Calculated properties

Q: What does r²SCAN give for MgTe6O13 (R-3, rhombohedral)?
A: The average LO phonon energy is 54 meV.

Task: estimate the r²SCAN result for SrAl4Sb2O12 (I4/m, tetragonal).
Answer: average LO phonon energy 60 meV

Task: estimate the r2SCAN+rVV10 and r2SCAN result for Ba4As2S (I-42d, tetragonal).
Answer: average LO phonon energy 22 meV

Task: estimate the r2SCAN+rVV10 and r2SCAN result for Tl3NbSe4 (I-43m).
Answer: average LO phonon energy 13 meV